DFT-r2SCAN predicts that BaCuLuSe3 in Cmcm, no. 63 has a density of 6.71 g/cm³, an energy above competing phases of -56 meV/atom and a cohesive energy of 4.77 eV/atom.
DFT-HSE06 gives P2Ra2Se6 in R-3m, no. 166 a computed band gap of 1.77 eV.